Computed values

r²SCAN+rVV10 with HSE06 band edges gives the RuAl(111)/hexagonal ZnS(0001)A [4H polytype] interface (remark: this method failed a lab check: a barrier's change between two metals on one substrate) a Schottky barrier height for electrons of 1.60 eV and a Schottky barrier height for holes of 1.84 eV.
r²SCAN+rVV10 with HSE06 band edges predicts that the Ti2O(01-11)/CuCl(110) interface (remark: this method failed a lab check: a barrier's change between two metals on one substrate) has a Schottky barrier height for electrons of 1.42 eV and a Schottky barrier height for holes of 0.947 eV.
r²SCAN with HSE06 band edges predicts that Nb3Au/ZnO(10-10) (remark: this method failed its lab check) has a Schottky barrier height for electrons of -0.30 eV and a Schottky barrier height for holes of 2.80 eV.
r²SCAN+rVV10 with HSE06 band edges predicts that monolayer MoS2 on Ca2N (remark: this method failed a lab check: a barrier's change between two contacts, against spectra) has a Schottky barrier height for electrons of 0.316 eV and a Schottky barrier height for holes of 1.762 eV.
r²SCAN with HSE06 band edges gives TiIr on Ga2AsSb(001) (remark: this method failed its lab check) a Schottky barrier height for electrons of 0.02 eV and a Schottky barrier height for holes of 0.39 eV.
r²SCAN+rVV10 with HSE06 band edges predicts that the Cu(100)/KF(100) interface (remark: this method failed a lab check: a barrier's change between two metals on one substrate) has a Schottky barrier height for electrons of 3.77 eV and a Schottky barrier height for holes of 4.63 eV.
r²SCAN+rVV10 with HSE06 band edges gives P63/mmc Re(0001) on Pmc21 AlInN2(010) [wurtzite (10-10)] (remark: this method failed a lab check: a barrier's change between two metals on one substrate) a Schottky barrier height for electrons of 0.40 eV and a Schottky barrier height for holes of 2.11 eV.
r²SCAN+rVV10 with HSE06 band edges gives Fm-3m TaC(100) on P-3m1 HfS2(0001) (remark: this method failed a lab check: a barrier's change between two metals on one substrate) a Schottky barrier height for electrons of 0.22 eV and a Schottky barrier height for holes of 1.63 eV.